compound  symmetry  functional  volume of the conventional unit cell (20 atoms) [Å³]  volume per atom [Å³]
Y2MgCoO6  P21/c, no. 14  r²SCAN+U  214.2  10.71